Calculations on interstitial O in MgSeO4 in Pnma with r2SCAN with HSE06 band edges yield a number of unpaired electrons (q = +2) of 0.00, a number of unpaired electrons (q = +1) of 1, a number of unpaired electrons (q = 0) of 0.00 and a number of unpaired electrons (q = -2) of 0.00.
Calculations on NaReBr6 in C2/m with r2SCAN+rVV10 yield a magnetic polarization J of 0.10 T and a spin polarization of the density of states at the Fermi level of 100 %.
With DFT (r2SCAN), we obtain for tetragonal La₂Zr₂O₅Se₂ in I4/mmm a pressure coefficient of the highest-frequency mode of 8.1 cm-1/GPa, a Grüneisen parameter of the highest-frequency mode of 1.07, a minimum Grüneisen coefficient of vibrational modes with wavenumbers of at least 50 cm-1 of -1.93 and a B of 109 GPa.
Calculations on monoclinic Sr₃Pt₄Ga₇ in C2/m with DFT (r2SCAN) yield an absorption cross section per unit volume of a small sphere in water from 400 to 700 nm of 20 μm²/μm³ and an absorption cross section per unit volume of a small sphere in water from 700 to 1350 nm of 4.2 μm²/μm³.
With DFT (r2SCAN), we obtain for hexagonal RaTcH₉ in P6₃/mmc an electron density-of-states effective mass of 1.4 mₑ, an effective density of states in the conduction band at room temperature of 4.2e+19 cm^-3, an energy separation between the two lowest conduction bands of 1.01 eV, an effective mass of holes of 1.4 mₑ, a m_dh* of 2.1 mₑ and a valence band effective density of states N_v at room temperature of 7.5e+19 cm^-3.
Calculations on tetragonal Lu₄SiSe₃ in I4/mmm with DFT (r2SCAN) yield a closest Lu–Si contact distance of 2.70 Å and a closest Lu–Se contact distance of 2.81 Å.
Calculations on a (100)-oriented tetragonal Sc₂Zn surface in I4/mmm (9.8 Å film) with PET-OMat-S (machine-learned potential) yield a surface energy of 1.21 J m-2.
With DFT (r2SCAN), we obtain for orthorhombic Zr₂Co₂Ni in Immm a shortest Co–Co distance of 2.24 Å, a closest Co–Ni contact distance of 2.45 Å and a closest Zr–Co contact distance of 2.57 Å.
With r2SCAN+rVV10, we obtain for monolayer ZrSe2 on NbSe2 an unrelaxed work of separation W_sep of 0.266 J m-2, an interface distance d of 3.354 Å, a WF of the contact of 5.802 eV and an E_vac(with sheet) − E_vac(without sheet) of -0.089 eV.
Calculations on tetragonal Sr₅CaCd₄ in P4/mmm (+2% biaxial strain in the (001) plane, other dimensions held) with DFT (r2SCAN) yield a computed energy gap of 0.00 eV.
Calculations on MgPd5AlGa in I4mm with AM05 (remark: doubtful: it includes the strain energy of another functional's geometry) yield a formation energy from the elements of -0.70 eV atom⁻¹.
Calculations on mobile holes (h⁺) in monoclinic Zn₃(BO₃)(PO₄) in Cm with r2SCAN + spin-orbit coupling yield a maximum power factor per unit relaxation time (PF/τ) at room temperature of 15 ×10¹⁰ W/(m K² s), a maximum power factor per unit relaxation time (PF/τ) at 600 K of 17 ×10¹⁰ W/(m K² s) and a maximum power factor per unit relaxation time (PF/τ) at 900 K of 17 ×10¹⁰ W/(m K² s).